We ran vdW-DF2 on Hg$_{3}$CdSe$_{4}$ (R3m) and found that its cell volume (hexagonal axes) is 808.1 Å³ and its number of formula units Z is 3.